Task: estimate the rVV10 result for hcp Zn.
Answer: elastic stiffness constant C66 60.7 GPa
Experiment gives it a C66 of 67 GPa (single crystal, 298 K).